Q: What does r²SCAN+rVV10 give for monoclinic BaRhAuBi₂ (P2₁/m)?
A: The Ba 5p electron count per atom (filled states) is 6.0, the band center ε_5p − EF of occupied Ba states is -13.66 eV, the Rh 4d electron count per atom (filled states) is 8.6, the band center ε_4d − EF of occupied Rh states is -2.13 eV, the Au 5d electron count per atom (filled states) is 9.8 and the band center ε_5d − EF of occupied Au states is -4.43 eV.

Task: estimate the r²SCAN+rVV10 result for monoclinic AuS₃O₉F₃ (P2₁/c).
Answer: F 2p electron count per atom (filled states) 5.4 and fluorine 2p band centre (filled states only, valence band top at zero) -4.85 eV

Task: estimate the r²SCAN result for monoclinic Cs₂ReF₇ (C2/c).
Answer: Cs 5p electron count per atom (filled states) 6.0, cesium 5p band centre (filled states only, valence band top at zero) -7.29 eV, Re 5d electron count per atom (filled states) 4.0, rhenium 5d band centre (filled states only, valence band top at zero) -4.80 eV, F 2p electron count per atom (filled states) 5.6 and fluorine 2p band centre (filled states only, valence band top at zero) -4.67 eV

Task: estimate the r²SCAN result for MgTi2FeIr2Ga2 (P-4m2).
Answer: Ga 4s electron count per atom (filled states) 1.2, band center ε_4s − EF of occupied Ga states -7.73 eV, Ga 4p electron count per atom (filled states) 2.8 and band center ε_4p − EF of occupied Ga states -3.67 eV

Q: What does r²SCAN give for mullite-type Bi₂Al₄O₉?
A: The O 2p electron count per atom (filled states) is 5.1 and the oxygen 2p band centre (filled states only, valence band top at zero) is -2.64 eV.

Q: What does r²SCAN give for monoclinic Zr₂Ta₄Al₃C₃ (C2/c)?
A: The Zr 4d electron count per atom (filled states) is 2.9, the band center ε_4d − EF of occupied Zr states is -2.71 eV, the Ta 5d electron count per atom (filled states) is 3.9, the band center ε_5d − EF of occupied Ta states is -3.36 eV, the Al 3p electron count per atom (filled states) is 2.4 and the band center ε_3p − EF of occupied Al states is -3.33 eV.

Q: What does r²SCAN+rVV10 give for orthorhombic Sm₃Bi₇ (Immm)?
A: The Sm 5d electron count per atom (filled states) is 2.2, the band center ε_5d − EF of occupied Sm states is -1.87 eV, the Bi 6s electron count per atom (filled states) is 1.8, the band center ε_6s − EF of occupied Bi states is -10.55 eV, the Bi 6p electron count per atom (filled states) is 3.3 and the band center ε_6p − EF of occupied Bi states is -2.19 eV.

Q: What does r²SCAN give for monoclinic TaNbNiP (P2₁/m)?
A: The P 3p electron count per atom (filled states) is 3.7 and the band center ε_3p − EF of occupied P states is -5.39 eV.

Q: What does r²SCAN give for cubic CaScAgSn (F-43m)?
A: The Sn 5p electron count per atom (filled states) is 3.8 and the band center ε_5p − EF of occupied Sn states is -2.50 eV.

Q: What does r²SCAN+U give for triclinic K₂Cu₃Ge₅O₁₄ (P-1)?
A: The Ge 4p electron count per atom (filled states) is 1.0, the germanium 4p band centre (filled states only, valence band top at zero) is -5.08 eV, the O 2p electron count per atom (filled states) is 5.1 and the oxygen 2p band centre (filled states only, valence band top at zero) is -3.30 eV.

Q: What does r²SCAN+rVV10 give for KLiTe2 (Pnma)?
A: The K 3p electron count per atom (filled states) is 6.0, the potassium 3p band centre (filled states only, valence band top at zero) is -14.11 eV, the Te 5s electron count per atom (filled states) is 1.8, the tellurium 5s band centre (filled states only, valence band top at zero) is -10.68 eV, the Te 5p electron count per atom (filled states) is 4.7 and the tellurium 5p band centre (filled states only, valence band top at zero) is -2.17 eV.

Q: What does r²SCAN give for hexagonal V₄C₂SbAs (P-6m2)?
A: The V 3d electron count per atom (filled states) is 3.9, the band center ε_3d − EF of occupied V states is -2.71 eV, the C 2p electron count per atom (filled states) is 3.4, the band center ε_2p − EF of occupied C states is -4.46 eV, the Sb 5s electron count per atom (filled states) is 1.6 and the band center ε_5s − EF of occupied Sb states is -10.19 eV.

Task: estimate the r²SCAN+rVV10 result for C2H6AlF4N5 (Fdd2).
Answer: H 1s electron count per atom (filled states) 0.4, hydrogen 1s band centre (filled states only, valence band top at zero) -8.49 eV, F 2p electron count per atom (filled states) 5.7 and fluorine 2p band centre (filled states only, valence band top at zero) -5.09 eV

Task: estimate the r²SCAN result for tetragonal AcTh₂GeN₅ (I4/mcm).
Answer: Ac 6d electron count per atom (filled states) 1.2, actinium 6d band centre (filled states only, valence band top at zero) -2.49 eV, Ac 5f electron count per atom (filled states) 0.4, actinium 5f band centre (filled states only, valence band top at zero) -2.05 eV, Th 6d electron count per atom (filled states) 1.7 and thorium 6d band centre (filled states only, valence band top at zero) -2.84 eV

Q: What does r²SCAN give for monoclinic Co₃PdSb₈ (P2/m)?
A: The Sb 5p electron count per atom (filled states) is 3.3 and the band center ε_5p − EF of occupied Sb states is -3.18 eV.

Task: estimate the r²SCAN result for tetragonal MgIr₂Si₂ (I4/mmm).
Answer: Ir 5d electron count per atom (filled states) 8.3, band center ε_5d − EF of occupied Ir states -3.73 eV, Si 3p electron count per atom (filled states) 2.7 and band center ε_3p − EF of occupied Si states -5.55 eV

Task: estimate the r²SCAN result for monoclinic FeIrAs₄ (P2/m).
Answer: As 4p electron count per atom (filled states) 3.4 and band center ε_4p − EF of occupied As states -4.00 eV

Task: estimate the r²SCAN+rVV10 result for monoclinic CsK₂IBr₄ (C2/c).
Answer: Cs 5p electron count per atom (filled states) 6.0, cesium 5p band centre (filled states only, valence band top at zero) -7.24 eV, K 3p electron count per atom (filled states) 6.0, potassium 3p band centre (filled states only, valence band top at zero) -12.49 eV, I 5p electron count per atom (filled states) 4.8 and iodine 5p band centre (filled states only, valence band top at zero) -1.69 eV

Task: estimate the r²SCAN+rVV10 result for trigonal CuI (P-3m1).
Answer: Cu 3d electron count per atom (filled states) 9.9, copper 3d band centre (filled states only, valence band top at zero) -1.77 eV, I 5p electron count per atom (filled states) 5.4 and iodine 5p band centre (filled states only, valence band top at zero) -3.53 eV

Q: What does r²SCAN+rVV10 give for monoclinic RbCdRuCl₆ (C2)?
A: The Cl 3p electron count per atom (filled states) is 5.5 and the chlorine 3p band centre (filled states only, valence band top at zero) is -3.23 eV.

Task: estimate the r²SCAN+rVV10 result for CsK3Tl2Br6 (C2/m).
Answer: Tl 6p electron count per atom (filled states) 0.8, Br 4p electron count per atom (filled states) 5.6 and bromine 4p band centre (filled states only, valence band top at zero) -1.17 eV

Q: What does r²SCAN give for La4AuGaN (Cmcm)?
A: The La 5d electron count per atom (filled states) is 1.9, the band center ε_5d − EF of occupied La states is -1.73 eV, the La 4f electron count per atom (filled states) is 0.2, the band center ε_4f − EF of occupied La states is -1.79 eV, the Au 5d electron count per atom (filled states) is 9.5 and the band center ε_5d − EF of occupied Au states is -4.66 eV.

Task: estimate the r²SCAN result for trigonal Ca₁₀(O₂)(PO₄)₆ (P-3).
Answer: P 3p electron count per atom (filled states) 1.0, phosphorus 3p band centre (filled states only, valence band top at zero) -5.98 eV, O 2p electron count per atom (filled states) 5.1 and oxygen 2p band centre (filled states only, valence band top at zero) -3.60 eV

Q: What does r²SCAN give for tetragonal SrIr₂InSn (P4/nmm)?
A: The Ir 5d electron count per atom (filled states) is 8.3, the band center ε_5d − EF of occupied Ir states is -2.33 eV, the In 5s electron count per atom (filled states) is 1.2, the band center ε_5s − EF of occupied In states is -5.98 eV, the In 5p electron count per atom (filled states) is 2.1 and the band center ε_5p − EF of occupied In states is -3.42 eV.